DFT results

According to HSE06+BSE, CsK2InCl6 in R3, No. 146 has a binding energy of the lowest direct exciton of 1.991 eV, an energy of the lowest bright exciton of 3.818 eV and a refractive index at 589 nm with excitons of 1.734.
According to DFT-r2SCAN, Li2ScAsSe4 in P2/m has an electron density of states mass of 0.40 m_e, an effective density of conduction states at 300 K of 6.3e+18 per cm³, a distance to the next conduction band of 0.41 eV, a hole mass of 0.31 m_e, a hole density of states mass of 0.39 m_e and an effective density of valence states at 300 K of 6.2e+18 per cm³.